First-principles data

DFT-r2SCAN predicts that Ni0.64B0.36 metallic glass (remark: a learned potential made the glass) has a material density of 7.807 g/cm3, a mean coordination number (MCN) of 11.493, a bond length averaged over all bonds of 2.303 angstrom and a formation energy of -0.168 eV per atom.